DFT results

With DFT-r2SCAN, we obtain for Ga₂AgSr₂ [Amm2] a states at the Fermi level of 0.47 per eV per atom.
With DFT-r2SCAN, we obtain for Ir₃La₈ [R3̄] a states at the Fermi level of 1.06 per eV per atom.